Simulation summary

- SrNiAl4Si2 (P4/mmm, tetragonal): r2SCAN magnitude of the Al quadrupole coupling constant 9.00 MHz, highest zero-field quadrupole resonance frequency of the Al nuclei 2.51 MHz, silicon electric field gradient (Vzz) 2.26 ×10²¹ V/m², ηQ(Si) 0.00
- MgVTeO6 (P-31c): r2SCAN magnitude of the V quadrupole coupling constant 7.50 MHz, highest zero-field quadrupole resonance frequency of the V nuclei 1.60 MHz, tellurium electric field gradient (Vzz) -10.5 ×10²¹ V/m², ηQ(Te) 0.35, oxygen electric field gradient (Vzz) 10.7 ×10²¹ V/m², ηQ(O) 0.82
- BiCrSe3 (P21/m, monoclinic): r²SCAN+rVV10 magnitude of the Cr quadrupole coupling constant 2.49 MHz, highest zero-field quadrupole resonance frequency of the Cr nuclei 1.37 MHz
- AgSnGeTe3 (P21/m, monoclinic): r²SCAN+rVV10 magnitude of the Ge quadrupole coupling constant 4.44 MHz, highest zero-field quadrupole resonance frequency of the Ge nuclei 0.693 MHz